First-principles data

| crystal | system | functional | Os isomer shift relative to a ¹⁸⁹Ir source [mm/s] |
|---|---|---|---|
| pyrite-type OsTe2 | 189Os Mössbauer effect | r2SCAN meta-GGA | 1.16 |